Compound  Functional  Remark  Vibrational contribution to the entropy at 300 K [k_B per atom]  Zero-point energy per atom [meV per atom]
amorphous Ti$_{0.38}$Zr$_{0.34}$Ta$_{0.28}$O$_x$  r2SCAN+rVV10  a learned potential made the glass  2.24  72.2
amorphous In–Sb–Se–S (9 at.% In, 27 at.% Sb, 54 at.% Se and 10 at.% S)  r2SCAN+rVV10  a learned potential made the glass  5.15  24.0
amorphous Si-Ca-O-N (cation ratio Si:Ca = 87:13, N/(N+O) = 0.43)  r2SCAN+rVV10  a learned potential made the glass  1.54  103
amorphous indium zinc tin oxide (In$_{0.52}$Zn$_{0.36}$Sn$_{0.12}$O$_{1.38}$)  r2SCAN+rVV10  a learned potential made the glass  2.72  59.9
amorphous Bi$_{0.55}$Pb$_{0.45}$O$_x$  r2SCAN+rVV10  a learned potential made the glass; the cells have voids  3.93  44.2
amorphous In–As–Sb–Se (9 at.% In, 29 at.% As, 10 at.% Sb and 52 at.% Se)  r2SCAN+rVV10  a learned potential made the glass  5.10  24.6
amorphous SiC (ρ = 2.86 g/cm³)  r2SCAN+rVV10  a learned potential made the glass  1.25  100
amorphous Si$_{0.63}$Ca$_{0.37}$O$_x$  r2SCAN+rVV10  a learned potential made the glass  1.97  90.6
amorphous Ge–Si–Se (5 at.% Ge, 15 at.% Si and 80 at.% Se)  r2SCAN+rVV10  a learned potential made the glass  4.74  32.2
amorphous Al51Si29Ca20 oxide  r2SCAN+rVV10  a learned potential made the glass  1.83  90.4
amorphous Nb$_{0.7}$Si$_{0.22}$Ta$_{0.08}$O$_x$  r2SCAN+rVV10  a learned potential made the glass; the cells have voids  2.21  78.3
amorphous Zn42Ge30Si20In8 oxide  r2SCAN+rVV10  a learned potential made the glass  2.37  76.3
amorphous Si-Al-Zr-O-N (cation ratio Si:Al:Zr = 70:22:8, N/(N+O) = 0.44)  r2SCAN+rVV10  a learned potential made the glass  1.50  102
amorphous Hf-Si-O-N (cation ratio Hf:Si = 62:38, N/(N+O) = 0.11)  r2SCAN+rVV10  a learned potential made the glass  2.14  81.9
amorphous Si$_{0.56}$B$_{0.24}$Sr$_{0.2}$O$_x$  r2SCAN+rVV10  a learned potential made the glass  1.92  102
amorphous As–Se–S (33 at.% As, 53 at.% Se and 14 at.% S)  r2SCAN+rVV10  a learned potential made the glass  4.92  28.2